DFT results

With DFT-r2SCAN, we obtain for GdRh$_2$B$_2$C (I4/mmm, #139) an interband ε2 (3 eV) of 14 and an interband ε2 (5 eV) of 6.4.

With r2SCAN+rVV10, we obtain for InSn$_2$Sb (I-42d, #122) an interband ε2 (3 eV) of 17 and an interband ε2 (5 eV) of 6.9.

Calculations on CsNiS (C2/m) with r2SCAN+rVV10 yield an interband ε2 (3 eV) of 4.1 and an interband ε2 (5 eV) of 2.7.

With DFT-r2SCAN, we obtain for YPt$_6$Sn (P4/mmm, #123) an interband ε2 (3 eV) of 15 and an interband ε2 (5 eV) of 8.7.

Calculations on Nb$_2$NiGe$_2$ (C2/m, #12) with DFT-r2SCAN yield an interband ε2 (3 eV) of 16 and an interband ε2 (5 eV) of 11.

With DFT-r2SCAN, we obtain for PdPt6Sb (P4/mmm) an interband ε2 (3 eV) of 15 and an interband ε2 (5 eV) of 5.8.

Calculations on Hf$_3$Ti$_4$As$_4$ (Immm, #71) with DFT-r2SCAN yield an interband ε2 (3 eV) of 13 and an interband ε2 (5 eV) of 9.8.

Calculations on HfZrPd$_6$ (P6$_3$/mmc, #194) with DFT-r2SCAN yield an interband ε2 (0.5 eV) of 9.5, an interband ε2 (0.75 eV) of 8.5, an interband ε2 (1 eV) of 13, an interband ε2 (1.25 eV) of 16, an interband ε2 (1.5 eV) of 18 and an interband ε2 (2 eV) of 29.

Calculations on YPtP (P-6m2, #187) with DFT-r2SCAN yield an interband ε2 (0.5 eV) of 14, an interband ε2 (0.75 eV) of 21, an interband ε2 (1 eV) of 12, an interband ε2 (1.25 eV) of 6.1, an interband ε2 (1.5 eV) of 14 and an interband ε2 (2 eV) of 12.

With DFT-r2SCAN, we obtain for BaMg$_4$Ge$_2$Si (P4/mmm, #123) an interband ε2 (3 eV) of 25 and an interband ε2 (5 eV) of 6.5.

Calculations on Mg$_3$Ga$_4$Al (Pmma, #51) with DFT-r2SCAN yield an interband ε2 (0.5 eV) of 233, an interband ε2 (0.75 eV) of 115, an interband ε2 (1 eV) of 57, an interband ε2 (1.25 eV) of 34, an interband ε2 (1.5 eV) of 26 and an interband ε2 (2 eV) of 20.

With DFT-r2SCAN, we obtain for filled skutterudite Co$_4$SnSb$_{12}$ an interband ε2 (3 eV) of 26 and an interband ε2 (5 eV) of 7.7.